Simulation summary

Within PBEsol, hafnium zirconium vanadium nitride (Hf2ZrVN2) in Pm, no. 6 (on the lattice of Hf2TiVN2) is found to have a λe-ph of 0.276 and an electronic MFP λe (T = 300 K) of 6.184 nm. Within r2SCAN+U, NiV2(NH3)2O6 in Pnma, no. 62 is found to have a cell volume per atom of 10.9 Å^3/atom. rhombohedral Bi2Se3 in R-3m, no. 166 was studied in r2SCAN+rVV10, where its zz component of the Bi electric-field-gradient tensor in its principal axis system equals 1.56 ×10²¹ V/m², its asymmetry parameter of the electric field gradient at Bi equals 0.00, its absolute value of eQV_zz/h at the bismuth nucleus equals 15.9 MHz and its maximum bismuth nuclear quadrupole resonance (NQR) frequency equals 2.66 MHz. Within MACE-MPA-0 (machine-learned potential), the Y-Li-Zn compound Y4LiZn in P4/mmm, no. 123 (remark: without LO-TO splitting) is found to have a highest-frequency Γ mode without LO–TO splitting of 291 cm⁻¹. The (100) facet of elpasolite Cs2KBiF6 (another cut) was studied in r2SCAN+rVV10, where its specific surface energy equals 0.40 J/m². a Pm-3m AuZn(100)/Pnna GeAsSe(001) Schottky contact was studied in r2SCAN+rVV10 with HSE06 band edges (remark: this method failed a lab check: a barrier's change between two metals on one substrate), where its electron barrier height equals 0.75 eV and its hole barrier height equals 1.53 eV. K2Ca4Si8O21 in P-1 was studied in HSE06, where its calculated lowest direct bandgap equals 6.40 eV and its calculated Eg (with SOC) equals 6.39 eV. KIO2F2 in Pca21, no. 29 was studied in r2SCAN (remark: signs depend on the cell's orientation), where its piezoelectric modulus d15 equals 20.4 pC/N, its piezoelectric modulus d24 equals 10.7 pC/N, its piezoelectric modulus d31 equals 2.7 pC/N, its piezoelectric modulus d32 equals -14.9 pC/N and its piezoelectric modulus d33 equals 24.9 pC/N. indium tin chromium chloride (InSnCrCl6) in P3, no. 143 was studied in HSE06+BSE, where its lowest direct exciton binding energy equals 2.033 eV. AlPO4 in P-4n2, no. 118 was studied in HSE06, where its calculated lowest direct bandgap equals 7.62 eV. A native O interstitial (O_i) in ordered Cd0.75Zn0.25O in Pmn21, no. 31 was studied in r2SCAN with HSE06 band edges, where its ZPL (h⁺ capture at q = 0) equals 0.78 eV, its Franck-Condon shift dFC for capture of a hole by a center of charge 0 equals 0.33 eV, its classical activation barrier to radiationless hole capture at a centre of charge 0 equals 0.15 eV and its emission peak energy for radiative hole capture in charge state 0 equals 0.45 eV. Within r2SCAN, the V-Co-Al compound V2CoAl in I4/mmm, no. 139 is found to have a d ln μ/d ln V of the magnetic moment μ of 2.92 and a hydrostatic bulk modulus of 180 GPa. Within LDA, Ga5AlP5As in P3m1, no. 156 is found to have a directional harmonic mean hole mass ⟨1/mh*⟩⁻¹ of 0.232 mₑ. zinc aluminum telluride (ZnAl2Te4) in Fd-3m, no. 227 was studied in r2SCAN+rVV10, where its asymmetry parameter of the electric field gradient at Te equals 0.00. the Mg-Pt-Ag compound Mg8Pt2Ag in Imm2, no. 44 was studied in r2SCAN, where its zz component of the Ag electric-field-gradient tensor in its principal axis system equals -4.13 ×10²¹ V/m² and its asymmetry parameter of the electric field gradient at Ag equals 0.59. Pb2Zn2STe3 in Pm, no. 6 was studied in LDA, where its E_f equals -0.38 eV atom⁻¹.